Calculated properties

Ba2Ag7Ga2 (space group C2/m) by r2SCAN -> reflectivity for light of wavelength 450 nm 61 %, reflectivity for light of wavelength 550 nm 66 %, reflectivity for light of wavelength 633 nm 67 %, reflectivity for light of wavelength 650 nm 67 %
Ga1 Mn1 Zn2 (space group P4/mmm, No. 123) by r2SCAN -> reflectivity for light of wavelength 450 nm 47 %, reflectivity for light of wavelength 550 nm 56 %, reflectivity for light of wavelength 633 nm 60 %, reflectivity for light of wavelength 650 nm 60 %
Ru1 Y4 Zn3 (space group Pmmm, No. 47) by r2SCAN -> reflectivity for light of wavelength 450 nm 49 %, reflectivity for light of wavelength 550 nm 50 %, reflectivity for light of wavelength 633 nm 47 %, reflectivity for light of wavelength 650 nm 46 %
Mo4Ir5Zn (space group P4/mmm) by r2SCAN -> reflectivity for light of wavelength 450 nm 63 %, reflectivity for light of wavelength 550 nm 62 %, reflectivity for light of wavelength 633 nm 62 %, reflectivity for light of wavelength 650 nm 62 %
C2 Sc3 (space group R-3c, No. 167) by r2SCAN -> reflectivity for light of wavelength 450 nm 35 %, reflectivity for light of wavelength 550 nm 39 %, reflectivity for light of wavelength 633 nm 42 %, reflectivity for light of wavelength 650 nm 43 %
Hf4 N4 Zr1 (space group I4/m, No. 87) by r2SCAN -> reflectivity for light of wavelength 450 nm 55 %, reflectivity for light of wavelength 550 nm 63 %, reflectivity for light of wavelength 633 nm 63 %, reflectivity for light of wavelength 650 nm 62 %
Pb1 Pd2 Y2 (space group P4/mbm, No. 127) by r2SCAN -> reflectivity for light of wavelength 450 nm 52 %, reflectivity for light of wavelength 550 nm 49 %, reflectivity for light of wavelength 633 nm 50 %, reflectivity for light of wavelength 650 nm 50 %
La1 O1 Sn1 Te2 (space group P4/nmm, No. 129) by r²SCAN+rVV10 -> reflectivity for light of wavelength 450 nm 28 %, reflectivity for light of wavelength 550 nm 41 %, reflectivity for light of wavelength 633 nm 31 %, reflectivity for light of wavelength 650 nm 30 %
HgPdRh2O6 (space group Cmmm) by r2SCAN -> reflectivity for light of wavelength 450 nm 37 %, reflectivity for light of wavelength 550 nm 36 %, reflectivity for light of wavelength 633 nm 30 %, reflectivity for light of wavelength 650 nm 29 %
B2 FeRh (space group Pm-3m) by r2SCAN -> reflectivity for light of wavelength 450 nm 59 %, reflectivity for light of wavelength 550 nm 56 %, reflectivity for light of wavelength 633 nm 56 %, reflectivity for light of wavelength 650 nm 57 %
In5 S8 Zn1 (space group F-43m, No. 216) by r2SCAN -> reflectivity for light of wavelength 450 nm 22 %, reflectivity for light of wavelength 550 nm 17 %, reflectivity for light of wavelength 633 nm 15 %, reflectivity for light of wavelength 650 nm 14 %
Cu1 P2 Pd1 Sr2 (space group P-6m2, No. 187) by r2SCAN -> reflectivity for light of wavelength 450 nm 32 %, reflectivity for light of wavelength 550 nm 38 %, reflectivity for light of wavelength 633 nm 30 %, reflectivity for light of wavelength 650 nm 29 %
Pt6 Sb1 Y1 (space group P4/mmm, No. 123) by r2SCAN -> reflectivity for light of wavelength 450 nm 58 %, reflectivity for light of wavelength 550 nm 53 %, reflectivity for light of wavelength 633 nm 55 %, reflectivity for light of wavelength 650 nm 54 %
Ag4 Au1 Ba2 Ga3 (space group P-4m2, No. 115) by r2SCAN -> reflectivity for light of wavelength 450 nm 62 %, reflectivity for light of wavelength 550 nm 65 %, reflectivity for light of wavelength 633 nm 65 %, reflectivity for light of wavelength 650 nm 65 %
La1 Pt4 Si12 (space group Im-3, No. 204) by r2SCAN -> reflectivity for light of wavelength 450 nm 44 %, reflectivity for light of wavelength 550 nm 45 %, reflectivity for light of wavelength 633 nm 40 %, reflectivity for light of wavelength 650 nm 42 %
Au1 Co1 Se2 (space group P21/m, No. 11) by r2SCAN -> reflectivity for light of wavelength 450 nm 38 %, reflectivity for light of wavelength 550 nm 46 %, reflectivity for light of wavelength 633 nm 46 %, reflectivity for light of wavelength 650 nm 45 %
Co3 Ru1 Y2 (space group R-3m, No. 166) by r2SCAN -> reflectivity for light of wavelength 450 nm 57 %, reflectivity for light of wavelength 550 nm 58 %, reflectivity for light of wavelength 633 nm 56 %, reflectivity for light of wavelength 650 nm 58 %
Al5 Mg2 Ta1 (space group I4/mmm, No. 139) by r2SCAN -> reflectivity for light of wavelength 450 nm 61 %, reflectivity for light of wavelength 550 nm 62 %, reflectivity for light of wavelength 633 nm 64 %, reflectivity for light of wavelength 650 nm 64 %
Y1 Zr3 (space group Cmcm, No. 63) by r2SCAN -> reflectivity for light of wavelength 450 nm 60 %, reflectivity for light of wavelength 550 nm 62 %, reflectivity for light of wavelength 633 nm 61 %, reflectivity for light of wavelength 650 nm 60 %
Mg1 Sn3 Te4 (space group P4/mmm, No. 123) by r²SCAN+rVV10 -> reflectivity for light of wavelength 450 nm 62 %, reflectivity for light of wavelength 550 nm 58 %, reflectivity for light of wavelength 633 nm 71 %, reflectivity for light of wavelength 650 nm 71 %
Bi2 Cu1 Pd8 (space group C2/m, No. 12) by r2SCAN -> reflectivity for light of wavelength 450 nm 52 %, reflectivity for light of wavelength 550 nm 58 %, reflectivity for light of wavelength 633 nm 61 %, reflectivity for light of wavelength 650 nm 61 %
Ag2AuGe (space group C2/c) by r2SCAN -> reflectivity for light of wavelength 450 nm 66 %, reflectivity for light of wavelength 550 nm 72 %, reflectivity for light of wavelength 633 nm 73 %, reflectivity for light of wavelength 650 nm 73 %
Ga1 Ir1 La2 (space group P21/m, No. 11) by r2SCAN -> reflectivity for light of wavelength 450 nm 44 %, reflectivity for light of wavelength 550 nm 44 %, reflectivity for light of wavelength 633 nm 47 %, reflectivity for light of wavelength 650 nm 50 %
Ir6 Mn1 W1 (space group P4/mmm, No. 123) by r2SCAN -> reflectivity for light of wavelength 450 nm 66 %, reflectivity for light of wavelength 550 nm 65 %, reflectivity for light of wavelength 633 nm 63 %, reflectivity for light of wavelength 650 nm 63 %
Al4 C6 Hf3 (space group R-3m, No. 166) by r2SCAN -> reflectivity for light of wavelength 450 nm 27 %, reflectivity for light of wavelength 550 nm 25 %, reflectivity for light of wavelength 633 nm 35 %, reflectivity for light of wavelength 650 nm 37 %
La1 P2 Ru2 (space group I4/mmm, No. 139) by r2SCAN -> reflectivity for light of wavelength 450 nm 47 %, reflectivity for light of wavelength 550 nm 43 %, reflectivity for light of wavelength 633 nm 43 %, reflectivity for light of wavelength 650 nm 43 %
Nd1 Ni1 Sb2 (space group P4/nmm, No. 129) by r2SCAN -> reflectivity for light of wavelength 450 nm 50 %, reflectivity for light of wavelength 550 nm 42 %, reflectivity for light of wavelength 633 nm 48 %, reflectivity for light of wavelength 650 nm 49 %
Ca2Pd3CuSn4 (space group P-4m2) by r2SCAN -> reflectivity for light of wavelength 450 nm 40 %, reflectivity for light of wavelength 550 nm 61 %, reflectivity for light of wavelength 633 nm 72 %, reflectivity for light of wavelength 650 nm 73 %
Al1 Ca1 Ga2 (space group Cmcm, No. 63) by r2SCAN -> reflectivity for light of wavelength 450 nm 66 %, reflectivity for light of wavelength 550 nm 60 %, reflectivity for light of wavelength 633 nm 57 %, reflectivity for light of wavelength 650 nm 58 %
C1 Ga1 La1 Y2 (space group P4/mmm, No. 123) by r2SCAN -> reflectivity for light of wavelength 450 nm 51 %, reflectivity for light of wavelength 550 nm 48 %, reflectivity for light of wavelength 633 nm 49 %, reflectivity for light of wavelength 650 nm 50 %
Al2 Nb2 Ta1 (space group P4/mbm, No. 127) by r2SCAN -> reflectivity for light of wavelength 450 nm 48 %, reflectivity for light of wavelength 550 nm 48 %, reflectivity for light of wavelength 633 nm 48 %, reflectivity for light of wavelength 650 nm 49 %
Ga1 Mg4 Pd5 (space group P4/mmm, No. 123) by r2SCAN -> reflectivity for light of wavelength 450 nm 46 %, reflectivity for light of wavelength 550 nm 62 %, reflectivity for light of wavelength 633 nm 71 %, reflectivity for light of wavelength 650 nm 72 %